DFT results

## YRhSi (Pnma)
r²SCAN results
closest Rh–Si contact distance: 2.46 Å
closest Y–Si contact distance: 2.96 Å

## K2AlF5 (P4/mmm), holes
r²SCAN + SOC results
remark: The holes are so heavy that they may hop rather than move in bands, which the calculation assumes
thermoelectric power at 600 K and a carrier density of 1e+18 cm⁻³: 817 uV/K
thermoelectric power at 600 K and a carrier density of 1e+19 cm⁻³: 618 uV/K
thermoelectric power at 600 K and a carrier density of 1e+20 cm⁻³: 420 uV/K
thermoelectric power at 600 K and a carrier density of 1e+21 cm⁻³: 220 uV/K

## BaAu3Sn (I4mm)
r²SCAN results
density of states at the Fermi energy: 0.48 per eV per atom

## NiAu2Zn (P4mm)
r²SCAN results
absorptive part of the interband relative permittivity at 3 eV: 8.7
absorptive part of the interband relative permittivity at 5 eV: 6.7

## MgZnTe2 (P3m1), holes
r²SCAN + SOC results
thermoelectric power at 600 K and a carrier density of 1e+18 cm⁻³: 578 uV/K
thermoelectric power at 600 K and a carrier density of 1e+19 cm⁻³: 383 uV/K
thermoelectric power at 600 K and a carrier density of 1e+20 cm⁻³: 206 uV/K
thermoelectric power at 600 K and a carrier density of 1e+21 cm⁻³: 68 uV/K

## ordered Mg₀.₅Zn₀.₅Se (P4̄m2), P = 3 GPa
HSE06+BSE results
BSE refractive index at 589 nm: 2.622

## InPO4 (I41/amd)
r²SCAN results
shear modulus: 67 GPa
tensile modulus: 177 GPa

## Pa₄Y₃CeC₈ (R3̄m)
HSE results
crystallographic density D_x: 8.97 g/cm^3
formation energy ΔE_cp relative to the most competing phases: 20 meV/atom

## Fe5(PO4)2(P2O7)2 (P21)
r²SCAN+U shifted to the HSE06 gap results
calculated optical absorption onset relative to E_g: 0.44 eV
optical absorption edge at 10 μm⁻¹ (direct transitions only): 3.53 eV
α at 589 nm (direct transitions only): 0.049 per μm
theoretical maximum power conversion efficiency of a 0.5 μm thick solar cell from direct absorption: 8.9 %

## ordered ZrS₀.₂Se₁.₈ (P3m1)
r²SCAN results
remark: doubtful: it includes the strain energy of another functional's geometry
formation enthalpy: -1.60 eV/atom

## cubic TaN(100) deposited on tetragonal BiOBr(001)
r²SCAN+rVV10 results
shortest nearest-neighbour distance across the interface: 2.98 Å

## orthorhombic TiB(001) deposited on cubic NdCd(100)
r²SCAN+rVV10 results
separation work: 3.08 J m-2
shortest nearest-neighbour distance across the interface: 2.33 Å

## AlB₄N₅ (I4̄)
r²SCAN results
softest optical mode frequency at q = 0 (negative if unstable): 466.1 1/cm
κ_l,avg (300 K): 170.4 W/(m K)
in-plane (⊥ c) lattice thermal conductivity at 300 K: 170.3 W/(m K)
κ_ph ∥ c at 300 K: 170.6 W/(m K)
mean κ_lat of the monoisotopic crystal at T = 300 K: 185.2 W/(m K)

## Ag₄Pd₂Sr₃ (C2/m)
r²SCAN results
volume-normalised absorption cross-section of a small spherical particle in water over 400–700 nm: 28 μm²/μm³
volume-normalised absorption cross-section of a small spherical particle in water over 700–1350 nm: 8.7 μm²/μm³

## Ti₃NiBi₂Pb₂O₁₂ (P1)
r²SCAN+U results
formation enthalpy: -2.23 eV/atom

## bismuth disulfide (BiS₂) (C2/m)
r²SCAN+rVV10 results
crystallographic density D_x: 6.29 g/cm^3
formation energy ΔE_cp relative to the most competing phases: 11 meV/atom
cohesive energy per atom: 3.27 eV/atom